orthorhombic Hg$_{4}$Se$_{4}$TeZn (space group Imm2, #44) by r2SCAN+rVV10 -> unit cell volume (20 atoms) 574.8 Å³
hexagonal Co$_{3}$Mn (space group P6$_{3}$/mmc, #194) by MEAM (force field) -> unit cell volume (8 atoms) 89.27 Å³
orthorhombic silver(I) iodate (space group Pna2$_{1}$, #33) by PBEsol -> unit cell volume (Z = 4) 295.2 Å³
orthorhombic InV$_{5}$ (space group Cmmm, #65) by HSE06 -> unit cell volume (12 atoms) 171.6 Å³
tetragonal CoMo$_{2}$NbO$_{10}$ (space group P4mm, #99) by PBE (remark: doubtful) -> unit cell volume (Z = 1) 202.6 Å³
ReBrCl3 (space group Pbca) by r2SCAN+rVV10 -> unit cell volume 1023 Å³, number of formula units Z 8
KBa2AlO4 (space group P213) by r²SCAN -> unit cell volume 566.1 Å³, number of formula units Z 4, volume per atom 17.69 Å³
RhAgCu4 (space group F-43m) by MS-B86bl -> unit cell volume 306.4 Å³, number of formula units Z 4
tetragonal Al$_{2}$LaLuO$_{6}$ (space group P4/mmm, #123) by PBEsol -> unit cell volume 102.5 Å³, number of formula units Z 1, volume per atom 10.25 Å³
Y6Ir3Co2NiZn3 (space group Imm2) by PET-OMat-S (machine-learned potential) -> unit cell volume (30 atoms) 582.8 Å³
rock-salt lithium chloride (space group Fm$\bar{3}$m, #225) by r²SCAN -> unit cell volume 132.0 Å³, number of formula units Z 4
orthorhombic mercury(II) sulfate (space group Pmn2$_{1}$, #31) by SevenNet-l3i5 (machine-learned potential) -> unit cell volume 164.3 Å³, number of atoms in the cell 12, volume per atom 13.69 Å³
cubic AgAuCuSn (space group F$\bar{4}$3m, #216) by MACE-MPA-0 (machine-learned potential) -> unit cell volume (16 atoms) 288.5 Å³
C16H12O2S9 (space group P-1) by rVV10 -> unit cell volume 978.5 Å³, number of formula units Z 2
monoclinic lead(IV) oxide (space group C2/m, #12) by MACE-MPA-0 (machine-learned potential) -> unit cell volume (18 atoms) 276.8 Å³
orthorhombic CuLi$_{2}$Sr (space group Cmcm, #63) by PET-OMat-S (machine-learned potential) -> unit cell volume 383.1 Å³, number of formula units Z 4
Ba5Nb4O15 (space group P-3m1) by BLYP -> unit cell volume (Z = 1) 366.2 Å³
orthorhombic AuRh (space group Fddd, #70) by PET-OMat-S (machine-learned potential) -> unit cell volume 255.8 Å³, number of formula units Z 8
trigonal Al$_{2}$PdSi$_{2}$ (space group P$\bar{3}$m1, #164) by LDA -> unit cell volume (Z = 1) 83.05 Å³
orthorhombic MoN$_{2}$TiV$_{2}$ (space group Imm2, #44) by PBEsol -> unit cell volume (Z = 2) 132.8 Å³
orthorhombic Fe$_{6}$MnPt (space group Pmm2, #25) by r²SCAN -> unit cell volume 101.1 Å³, number of formula units Z 1
Cs2TeS2 (space group Imm2) by r2SCAN+rVV10 -> unit cell volume (Z = 2) 350.1 Å³, volume per atom 35.01 Å³
hexagonal MoN$_{2}$V (space group P6$_{3}$/mmc, #194) by MACE-MPA-0 (machine-learned potential) -> unit cell volume 76.00 Å³, number of atoms in the cell 8, volume per atom 9.501 Å³
Ga3AlBi3N (space group No. 25) by OFR2 -> unit cell volume 187.2 Å³, number of formula units Z 1